Calculations on rock-salt AgF (Fm-3m) with r2SCAN with spin–orbit coupling (remark: The undoped crystal's own electrons and holes change the coefficient by 10 μV/K or more up to 10²¹ per cm³ at 300 K, up to 10²¹ at 600 K and up to 10²¹ at 900 K, and the second set's often at heavier doping and lower temperature too. Those values hang on the overlap, and on giving electrons and holes the same relaxation time. r2SCAN can close a real gap. HSE06 gives these bands a gap of 1.31 eV) yield a ratio of electrical conductivity to relaxation time at 300 K without doping of 6.5 ×10¹⁸ per Ω m s, a ratio of electrical conductivity to relaxation time at 600 K without doping of 13 ×10¹⁸ per Ω m s and a ratio of electrical conductivity to relaxation time at 900 K without doping of 20 ×10¹⁸ per Ω m s.
Calculations on CaCuScSe3 (P21/m) with r2SCAN with spin–orbit coupling (remark: The undoped crystal's own electrons and holes change the coefficient by 10 μV/K or more up to 10¹⁸ per cm³ at 600 K and up to 10¹⁹ at 900 K, and the second set's often at heavier doping and lower temperature too. Those values, of which some even have their sign reversed, hang on the gap, and on giving electrons and holes the same relaxation time. r2SCAN usually makes a gap too narrow. HSE06 gives these bands a gap of 1.21 eV) yield an undoped electrical conductivity normalised by relaxation time τ (third principal axis, 300 K) of 4.9e-06 ×10¹⁸ per Ω m s, an undoped electrical conductivity normalised by relaxation time τ (third principal axis, 600 K) of 0.0021 ×10¹⁸ per Ω m s and an undoped electrical conductivity normalised by relaxation time τ (third principal axis, 900 K) of 0.018 ×10¹⁸ per Ω m s.
With HSE06 with spin–orbit coupling, we obtain for CuSnAsS4 (Imma) a ratio of electrical conductivity to relaxation time at 600 K without doping of 0.013 ×10¹⁸ per Ω m s and a ratio of electrical conductivity to relaxation time at 900 K without doping of 0.21 ×10¹⁸ per Ω m s.
Calculations on Ag3O (P-31m) with HSE06 with spin–orbit coupling yield a ratio of electrical conductivity to relaxation time at 300 K without doping of 2.8 ×10¹⁸ per Ω m s, a ratio of electrical conductivity to relaxation time at 600 K without doping of 8.5 ×10¹⁸ per Ω m s and a ratio of electrical conductivity to relaxation time at 900 K without doping of 16 ×10¹⁸ per Ω m s.
With r2SCAN with spin–orbit coupling, we obtain for Cd₅TeSe₄ (P3m1) (remark: The undoped crystal's own electrons and holes change the coefficient by 10 μV/K or more up to 10¹⁹ per cm³ at 600 K and up to 10¹⁹ at 900 K, and the second set's often at heavier doping and lower temperature too. Those values, of which some even have their sign reversed, hang on the gap, and on giving electrons and holes the same relaxation time. r2SCAN usually makes a gap too narrow. HSE06 gives these bands a gap of 0.58 eV) a relaxation-time-normalized electrical conductivity of the undoped crystal parallel to the a axis at 300 K of 0.011 ×10¹⁸ per Ω m s, a relaxation-time-normalized electrical conductivity of the undoped crystal parallel to the a axis at 600 K of 0.22 ×10¹⁸ per Ω m s and a relaxation-time-normalized electrical conductivity of the undoped crystal parallel to the a axis at 900 K of 0.73 ×10¹⁸ per Ω m s.
Calculations on indium monosulfide (R3̄m) with r2SCAN with spin–orbit coupling yield a ratio of electrical conductivity to relaxation time at 600 K without doping of 3.7e-05 ×10¹⁸ per Ω m s and a ratio of electrical conductivity to relaxation time at 900 K without doping of 0.0031 ×10¹⁸ per Ω m s.
With HSE06 with spin–orbit coupling, we obtain for AuAgBaGeSe₄ (C2) a ratio of electrical conductivity to relaxation time at 600 K without doping of 0.0010 ×10¹⁸ per Ω m s and a ratio of electrical conductivity to relaxation time at 900 K without doping of 0.026 ×10¹⁸ per Ω m s.
With r2SCAN with spin–orbit coupling, we obtain for CuBiSF₂ (Cmcm) a ratio of electrical conductivity to relaxation time at 900 K without doping of 0.00047 ×10¹⁸ per Ω m s.
Calculations on HgAg₂SiTe₂Se₂ (C2) with r2SCAN with spin–orbit coupling (remark: The undoped crystal's own electrons and holes change the coefficient by 10 μV/K or more up to 10¹⁸ per cm³ at 600 K and up to 10¹⁹ at 900 K, and the second set's often at heavier doping and lower temperature too. Those values, of which some even have their sign reversed, hang on the gap, and on giving electrons and holes the same relaxation time. r2SCAN usually makes a gap too narrow. HSE06 gives these bands a gap of 0.88 eV) yield an intrinsic electrical conductivity in the most conductive direction divided by the relaxation time at 300 K of 9.9e-05 ×10¹⁸ per Ω m s, an intrinsic electrical conductivity in the most conductive direction divided by the relaxation time at 600 K of 0.034 ×10¹⁸ per Ω m s, an intrinsic electrical conductivity in the most conductive direction divided by the relaxation time at 900 K of 0.36 ×10¹⁸ per Ω m s, an undoped σ/τ along the second-best conducting axis at 300 K of 7.6e-05 ×10¹⁸ per Ω m s, an undoped σ/τ along the second-best conducting axis at 600 K of 0.032 ×10¹⁸ per Ω m s and an undoped σ/τ along the second-best conducting axis at 900 K of 0.35 ×10¹⁸ per Ω m s.
With r2SCAN with spin–orbit coupling, we obtain for BaCuSb (P63/mmc) (remark: The undoped crystal's own electrons and holes change the coefficient by 10 μV/K or more up to 10²⁰ per cm³ at 300 K, up to 10²⁰ at 600 K and up to 10²⁰ at 900 K, and the second set's often at heavier doping and lower temperature too. Those values, of which some even have their sign reversed, hang on the overlap, and on giving electrons and holes the same relaxation time. r2SCAN can close a real gap. HSE06 gives these bands no gap) a ratio of electrical conductivity to relaxation time at 300 K without doping of 11 ×10¹⁸ per Ω m s, a ratio of electrical conductivity to relaxation time at 600 K without doping of 14 ×10¹⁸ per Ω m s and a ratio of electrical conductivity to relaxation time at 900 K without doping of 18 ×10¹⁸ per Ω m s.
Calculations on AlSiTe₃ (P3̄1m) with HSE06 with spin–orbit coupling yield a ratio of electrical conductivity to relaxation time at 900 K without doping of 0.0012 ×10¹⁸ per Ω m s.
With r2SCAN with spin–orbit coupling, we obtain for BeNaAs (P6₃/mmc) a ratio of electrical conductivity to relaxation time at 900 K without doping of 0.00096 ×10¹⁸ per Ω m s.
Calculations on AlInAg₂O₄ (P3̄m1) with r2SCAN with spin–orbit coupling (remark: The undoped crystal's own electrons and holes change the coefficient by 10 μV/K or more up to 10¹⁸ per cm³ at 900 K, and the second set's often at heavier doping and lower temperature too. Those values hang on the gap, and on giving electrons and holes the same relaxation time. r2SCAN usually makes a gap too narrow. HSE06 gives these bands a gap of 2.03 eV) yield a relaxation-time-normalized electrical conductivity of the undoped crystal parallel to the a axis at 900 K of 0.016 ×10¹⁸ per Ω m s and a σc/τ (undoped, 900 K) of 0.020 ×10¹⁸ per Ω m s.
Calculations on AgCaSb (Pnma) with HSE06 with spin–orbit coupling yield a σc/τ (undoped, 600 K) of 0.17 ×10¹⁸ per Ω m s and a σc/τ (undoped, 900 K) of 0.89 ×10¹⁸ per Ω m s.
Calculations on anti-CdCl2-type cesium oxide (R3̄m) with r2SCAN with spin–orbit coupling yield a relaxation-time-normalized electrical conductivity of the undoped crystal parallel to the a axis at 900 K of 0.00054 ×10¹⁸ per Ω m s and a σc/τ (undoped, 900 K) of 0.00047 ×10¹⁸ per Ω m s.
Calculations on SnGe₃Te₄ (Pmn2₁) with r2SCAN with spin–orbit coupling (remark: The undoped crystal's own electrons and holes change the coefficient by 10 μV/K or more up to 10¹⁸ per cm³ at 600 K and up to 10¹⁹ at 900 K, and the second set's often at heavier doping and lower temperature too. Those values hang on the gap, and on giving electrons and holes the same relaxation time. r2SCAN usually makes a gap too narrow. HSE06 gives these bands a gap of 0.64 eV) yield a σc/τ (undoped, 300 K) of 6.9e-05 ×10¹⁸ per Ω m s, a σc/τ (undoped, 600 K) of 0.030 ×10¹⁸ per Ω m s and a σc/τ (undoped, 900 K) of 0.37 ×10¹⁸ per Ω m s.